Computed values

With r2SCAN, we obtain for Au2 Bi1 Ga1 in No. 59 (remark: metallic, and in good metals electrons carry most of the heat) a ratio of bulk to shear moduli (K/G) of 5.29, a P-wave velocity V<sub>P</sub> of 2.94 km s⁻¹, a transverse elastic wave velocity v<sub>t</sub> of 1.14 km s⁻¹, an average sound velocity of 1.30 km s⁻¹, a Debye temperature of 137 K and a lower limit of lattice thermal conductivity of 0.37 W m-1 K-1.

With r2SCAN, we obtain for CaPd5Au2 in I4/mmm a reflectivity for light of wavelength 450 nm of 51 %, a reflectivity for light of wavelength 550 nm of 52 %, a reflectivity for light of wavelength 633 nm of 57 % and a reflectivity for light of wavelength 650 nm of 58 %.

Calculations on Co1 Ir1 Zn1 in No. 107 with r2SCAN yield a Co magnetic moment of 1.94 μ_B, an Ir magnetic moment of 0.58 μ_B and a Zn magnetic moment of -0.04 μ_B.

With r2SCAN+rVV10, we obtain for alpha-MgSO<sub>4</sub> a formation energy per atom of -2.18 eV per atom. As measured, MgSO4 (Cmcm) has a formation enthalpy of -1284.9 kJ/mol (298 K).

With r2SCAN, we obtain for Pd1 Si1 Ti1 in No. 62 a density of states at the Fermi level of 0.13 per eV per atom.

Calculations on Ga3Ge2 in Cmmm with r2SCAN yield a magnetization M of 0.00 μB per atom.

With r2SCAN+rVV10, we obtain for Ca2 Ge2 La1 Zn2 in No. 166 a formation energy per atom of -0.60 eV per atom.

Calculations on Se on Cd's site in CdZn3Se4 in P-4m2 with r2SCAN+rVV10 with HSE06 band edges yield a charge-state transition level (2-/1-) referenced to the VBM of 1.70 eV and a charge-state transition level (2-/1-) under the CBM of 0.40 eV.

With HSE06, we obtain for HPbSeCl in C2/m (-1.5% biaxial strain in the (001) plane) a calculated E<sub>g</sub> of 2.43 eV.

With r2SCAN, we obtain for a random alloy of YNb0.75Ta0.25O4 in C2/c a volume of 12.3 Å3/atom.

Calculations on Ag1 Al2 Ca1 Cu2 in No. 65 with r2SCAN yield a plasma energy ħω_p of 5.31 eV, an rms band velocity at the Fermi level of 8.81 ×10⁵ m/s, a ρ<sub>0</sub> × λ of 16.2 ×10⁻¹⁶ Ω m², a minimum plasma frequency of 3.83 eV, a maximum plasma energy ħω_p of 6.52 eV and a best-axis ρλ of 11.6 ×10⁻¹⁶ Ω m².

Calculations on Heusler Co<sub>2</sub>MnGa in No. 225 with r2SCAN yield a modulus of rigidity (G) of 102 GPa, an E of 261 GPa, a transverse contraction ratio of 0.28, a density of 8.80 g/cm3, a bulk modulus of elasticity of 194 GPa and an elastic anisotropy index Aᵁ of 1.6.

With r2SCAN, we obtain for Be<sub>i</sub> migration in N4 Si3 (β-phase, 2+ charge state) (remark: this method missed its lab check) a migration barrier along [0 0 1] of 0.32 eV.

Calculations on Nb1 Te2 Ti2 in No. 139 (on the lattice of Hf2NbTe2) with vdW-DF2 yield an average DOS within approximately ±0.2 eV of the Fermi level of 0.828 states/eV per atom.

Calculations on a BN(110) (F-43m)/Na<sub>2</sub>PtO<sub>2</sub>(001) (Immm) heterostructure with r2SCAN+rVV10 with HSE06 band edges yield a barrier height for holes going from BN to Na<sub>2</sub>PtO<sub>2</sub> of -3.42 eV and a barrier height for electrons going from Na<sub>2</sub>PtO<sub>2</sub> to BN of -0.815 eV.

Calculations on AlP(110) (F-43m) grown on V<sub>2</sub>MoO<sub>8</sub>(010) (Cmm2) with r2SCAN+rVV10 yield a d<sub>min</sub> (film–substrate) of 1.67 angstrom.